DFT results

## Cd2Zn2TeSe3 (C2)
HSE06 + SOC results
σ/τ at zero doping and T = 900 K: 0.00017 ×10¹⁸ per Ω m s